Simulation summary

[r2SCAN+rVV10] K6EuBr8 in Fm-3m: computed minimum direct energy gap = 1.19 eV
[HSE06] Mn2GeWO6 in P21/c: computed minimum direct energy gap = 1.67 eV, density ρ = 7.44 g/cm³, energy relative to competing phases = 197 meV atom⁻¹
[HSE06] ThV4O12 in Pbcn: computed minimum direct energy gap = 4.22 eV
[HSE06] shandite-type Co3InSnS2: computed minimum direct energy gap = 0.83 eV, computed energy gap including spin-orbit interaction = 0.62 eV, computed direct gap Eg,dir with spin-orbit coupling included = 0.68 eV
[HSE06] BaCaAs2O7 in P-1: computed minimum direct energy gap = 5.88 eV, computed energy gap including spin-orbit interaction = 5.77 eV
[HSE06] Na3Ca2TaS6 in C2/m: computed minimum direct energy gap = 2.63 eV, computed energy gap including spin-orbit interaction = 2.32 eV, computed direct gap Eg,dir with spin-orbit coupling included = 2.52 eV
[HSE06] AgAuF2 in R-3m: computed minimum direct energy gap = 2.29 eV, computed energy gap including spin-orbit interaction = 0.35 eV, computed direct gap Eg,dir with spin-orbit coupling included = 2.08 eV
[HSEsol] Ga2AlAsSe3 in P1: computed minimum direct energy gap = 2.02 eV, density ρ = 4.84 g/cm³, energy relative to competing phases = 59 meV atom⁻¹
[PBE0] Ba2LuTaO6 (barium lutetium tantalate) in Fm-3m: computed minimum direct energy gap = 5.83 eV, computed energy gap including spin-orbit interaction = 5.75 eV, density ρ = 8.19 g/cm³, energy relative to competing phases = -77 meV atom⁻¹
[r2SCAN+rVV10] ZrOSCl6 in P2_1/c: computed minimum direct energy gap = 3.53 eV
[HSE06] Ca5Al2Sb6 in Pbam: computed minimum direct energy gap = 0.63 eV, computed energy gap including spin-orbit interaction = 0.55 eV; vs experimental value: band gap = 0.5 eV, optical gap = 0.65 eV (Ca5Ga2As6 type, optical absorption)
[r2SCAN+U] HfMoO4 in I4_1/amd: computed minimum direct energy gap = 3.37 eV, computed energy gap including spin-orbit interaction = 3.01 eV